According to r2SCAN with HSE06 band edges, interstitial O in Mg3TeO6 (R3) has a unpaired electrons (charge +1) of 1, a unpaired electrons (charge 0) of 0.00, a unpaired electrons (charge -1) of 1 and a unpaired electrons (charge -2) of 0.00. At the r2SCAN with HSE06 band edges level, a Ta_Ti center in monoclinic TiLiF5 (C2/c) (remark: further charges may be stable) shows a unpaired electrons (charge +1) of 0.00 and a unpaired electrons (charge 0) of 1. According to r2SCAN+rVV10 with HSE06 band edges, an O_F center in monoclinic AsSF (P21/m) (remark: further charges may be stable) has a unpaired electrons (charge 0) of 1 and a unpaired electrons (charge -1) of 0.00. At the r2SCAN with HSE06 band edges level, a Cr_Al center in cubic ordered AlSb0.125As0.875 (F-43m) (reduced coordinates (0.13, 0.13, 0.13), position 16e) shows a unpaired electrons (charge +1) of 2, a unpaired electrons (charge 0) of 3 and a unpaired electrons (charge -1) of 4. According to r2SCAN with HSE06 band edges, an Al_Mg center in tetragonal TiMgCu2S4 (I-42m) (remark: further charges may be stable) has a unpaired electrons (charge +1) of 0.00 and a unpaired electrons (charge 0) of 1. At the r2SCAN with HSE06 band edges level, a vanadium-for-platinum substitution in tetragonal PtSm2BaO5 (P4/mbm) shows a unpaired electrons (charge +2) of 1 and a unpaired electrons (charge -2) of 1. At the r2SCAN with HSE06 band edges level, a N_O center in orthorhombic Ta2MgO6 (Pbcn) (on the 8d position, fractional coordinates 0.24, 0.37, 0.42) shows a unpaired electrons (charge +2) of 1, a unpaired electrons (charge +1) of 0.00, a unpaired electrons (charge 0) of 1 and a unpaired electrons (charge -1) of 0.00. At the r2SCAN with HSE06 band edges level, a Vac_O center in orthorhombic SrVO5SeF (Pbca) (multiplicity 8, Wyckoff letter c, fractional position 0.13, 0.61, 0.39) (remark: further charges may be stable) shows a unpaired electrons (charge +2) of 0.00, a unpaired electrons (charge +1) of 1 and a unpaired electrons (charge 0) of 0.00. According to r2SCAN+rVV10 with HSE06 band edges, a Mg_i center in orthorhombic ordered Mg0.75Hg0.25Se (Pmn21) (remark: further charges may be stable) has a unpaired electrons (charge +2) of 0.00, a unpaired electrons (charge +1) of 1 and a unpaired electrons (charge 0) of 0.00. At the r2SCAN with HSE06 band edges level, a Na_i center in orthorhombic AgNa4F5 (Immm) (remark: further charges may be stable) shows a unpaired electrons (charge +1) of 0.00 and a unpaired electrons (charge 0) of 1. At the r2SCAN with HSE06 band edges level, a Co_Sc center in thortveitite (Sc2Si2O7) (C2/m) shows a unpaired electrons (charge +3) of 1, a unpaired electrons (charge +2) of 2, a unpaired electrons (charge +1) of 5, a unpaired electrons (charge 0) of 4, a unpaired electrons (charge -1) of 3 and a unpaired electrons (charge -2) of 2. At the r2SCAN+rVV10 with HSE06 band edges level, a V_Re center in triclinic Re3TlSe4Cl2 (P-1) (crystallographic site 2i, (x, y, z) = (0.28, 0.42, 0.02)) shows a unpaired electrons (charge -1) of 0.00 and a unpaired electrons (charge -2) of 1. At the r2SCAN with HSE06 band edges level, a C_O center in NiAs-type BaO shows a unpaired electrons (charge +4) of 0.00, a unpaired electrons (charge +3) of 1, a unpaired electrons (charge 0) of 2 and a unpaired electrons (charge -1) of 1. At the r2SCAN with HSE06 band edges level, an Y_Au center in cubic Au3Y3Sb4 (I-43d) shows a unpaired electrons (charge +2) of 0.00 and a unpaired electrons (charge +1) of 1. According to r2SCAN with HSE06 band edges, a Si_Ga center in tetragonal Ga2CuAsS2 (I-4m2) has a unpaired electrons (charge +1) of 0.00 and a unpaired electrons (charge 0) of 1. According to r2SCAN with HSE06 band edges, an O_F center in β-YF3 (multiplicity 4, Wyckoff letter c, fractional position 0.48, 0.25, 0.91) has a unpaired electrons (charge +1) of 2, a unpaired electrons (charge 0) of 1 and a unpaired electrons (charge -1) of 0.00.